{"formula": "tetragonal Ti₂CoCu", "sg": "#123", "xc": "DFT-r2SCAN", "unit cell volume (4 atoms) [Å³]": 54.21, "volume per atom [Å³]": 13.55}
{"formula": "monoclinic MgSb₄Se₇", "sg": "#12", "xc": "r2SCAN+rVV10", "cell volume V [Å³]": 645.1, "number of formula units Z": 2}
{"formula": "hexagonal LaInS₂", "sg": "#194", "xc": "r2SCAN+rVV10", "unit cell volume (Z = 2) [Å³]": 228.3}
{"formula": "Tl3AsO3", "sg": "R3m", "xc": "DFT-r2SCAN", "unit cell volume (hexagonal axes, 21 atoms) [Å³]": 441.4}
{"formula": "BaHfTe4", "sg": "C2/m", "xc": "r2SCAN+rVV10", "cell volume V [Å³]": 792.0, "number of atoms in the cell": 24, "volume per atom [Å³]": 33.00}
{"formula": "rhombohedral KSc(CO₃)₂", "sg": "#148", "xc": "DFT-HSE06", "unit cell volume (hexagonal axes) [Å³]": 391.5, "number of formula units Z": 3}
{"formula": "monoclinic Hf₂Zr₂PtCu", "sg": "#6", "xc": "DFT-PBEsol", "cell volume [Å³]": 112.9, "number of formula units Z": 1, "volume per atom [Å³]": 18.81}
{"formula": "tetragonal Cu₂TeS", "sg": "#115", "xc": "r2SCAN+rVV10", "volume of the unit cell (4 atoms) [Å³]": 81.44}